| crystal | space group | theory | remark | result | expt. |
|---|---|---|---|---|---|
| CeAm2O4 | Pbam | r2SCAN+U | Two compounds that might be among its lowest competing phases, Ce15AmO24 (structure by analogy, space group C2, with 40 atoms in its primitive cell) and Ce5Am11O24 (structure by analogy, space group P1, with 40 atoms in its primitive cell), went uncalculated, so the energy above the hull may be too low | energy above hull 2 meV/atom | - |
| Cs2TiBr4F2 | C2/m | r2SCAN+rVV10 | - | energy above hull 42 meV/atom; cohesive energy 3.91 eV/atom; density 4.24 g/cm³ | - |
| C16H10 | P2_1/c | r2SCAN+rVV10 | - | energy above hull 300 meV/atom; cohesive energy 5.47 eV/atom; density 1.26 g/cm³ | - |
| Ca2RuF8 | C2/m | DFT-r2SCAN | - | energy above hull 0.0 meV/atom; cohesive energy 4.82 eV/atom; density 3.73 g/cm³ | - |
| Rb2CeYSe4 | P2/m | r2SCAN+rVV10 | - | energy above hull 6 meV/atom; cohesive energy 4.67 eV/atom; density 4.71 g/cm³ | - |
| Tl4SClF | P21/m | r2SCAN+rVV10 | - | energy above hull 69 meV/atom; cohesive energy 3.10 eV/atom; density 7.72 g/cm³; formation energy with spin-orbit coupling -0.917 eV/atom | - |
| RbTlCdBr4 | P2_1/m | r2SCAN+rVV10 | - | energy above hull 49 meV/atom; cohesive energy 2.76 eV/atom; density 4.85 g/cm³; formation energy with spin-orbit coupling -1.240 eV/atom | - |
| Sr6Bi2PN | P2_1/c | r2SCAN+rVV10 | - | energy above hull 36 meV/atom; cohesive energy 3.64 eV/atom; density 5.07 g/cm³; formation energy with spin-orbit coupling -1.117 eV/atom | - |
| SrBiGaO4 | Cmcm | DFT-r2SCAN | - | energy above hull 106 meV/atom; cohesive energy 4.67 eV/atom; density 6.41 g/cm³; formation energy with spin-orbit coupling -1.993 eV/atom | - |
| KGeO2(OH) | Cmc2_1 | DFT-r2SCAN | - | energy above hull 0.0 meV/atom; cohesive energy 4.33 eV/atom; density 3.13 g/cm³ | - |
| Sr3Ga2N4 | Pnna | DFT-r2SCAN | - | energy above hull 0.0 meV/atom; cohesive energy 4.15 eV/atom; density 5.24 g/cm³ | density 5.204 g/cm³ (orthorhombic, X-ray density) |
| Na2LiSrBr5 | Cmc2_1 | r2SCAN+rVV10 | - | energy above hull 77 meV/atom; cohesive energy 3.39 eV/atom; density 3.41 g/cm³ | - |
| Rb2Hf6O13 | C2/m | DFT-r2SCAN | - | energy above hull 11 meV/atom; cohesive energy 7.14 eV/atom; density 7.38 g/cm³; formation energy with spin-orbit coupling -3.485 eV/atom | - |
| SrLaON | Pmma | DFT-r2SCAN | - | energy above hull 91 meV/atom; cohesive energy 5.50 eV/atom; density 5.12 g/cm³ | - |
| SrAg2F4 | C2/m | DFT-r2SCAN | - | energy above hull 126 meV/atom; cohesive energy 3.93 eV/atom; density 4.98 g/cm³ | - |
| Fr2AgCl5 | I4mm | r2SCAN+rVV10 | - | energy above hull 60 meV/atom; density 4.52 g/cm³; formation energy with spin-orbit coupling -1.412 eV/atom | - |